Computed values

dolomite-type SrSn(BO3)2
functional: r2SCAN meta-GGA
elastic stiffness constant C11: 256 GPa
elastic stiffness constant C12: 86.8 GPa
elastic stiffness constant C13: 80.3 GPa
elastic stiffness constant C33: 125 GPa
elastic stiffness constant C44: 42.5 GPa
elastic stiffness constant C14: 17.7 GPa